{"compound": "Cu2Co5O8", "space_group": "P2/m", "method": "r²SCAN+U, by a search for non-collinear orders", "net magnetic moment (non-collinear calculation) [μB per formula unit]": 0.00}